Calculated properties

Task: estimate the LDA result for simple cubic tin.
Answer: cell volume V 26.95 Å³ and number of atoms in the cell 1

Task: estimate the r2SCAN result for rhombohedral Zr5Al2C3 (R-3m, No. 166).
Answer: unit cell volume (hexagonal axes) 496.8 Å³, number of atoms in the cell 30 and volume per atom 16.56 Å³

Task: estimate the EAM (force field) result for NiFe (Pm-3m).
Answer: unit-cell volume (Z = 1) 23.13 Å³ and volume per atom 11.56 Å³

Q: What does r2SCAN give for monoclinic Ca2PtSn2 (C2/m, No. 12)?
A: The unit cell volume is 511.0 Å³ and the number of formula units Z is 4.

Task: estimate the r2SCAN result for orthorhombic Sc3IrGe2 (Pnma, No. 62).
Answer: volume of the unit cell 464.9 Å³ and number of formula units Z 4

Task: estimate the r2SCAN result for orthorhombic Li7Ti16N24 (Pmmm, No. 47).
Answer: cell volume 445.1 Å³ and number of atoms in the cell 47

Task: estimate the BEEF-vdW result for orthorhombic TiPd3Au2 (Cmmm, No. 65).
Answer: conventional cell volume 197.6 Å³ and number of formula units Z 2

Q: What does r²SCAN+rVV10 give for SbAsO4 (P21/m)?
A: The unit cell volume is 175.2 Å³ and the number of formula units Z is 2.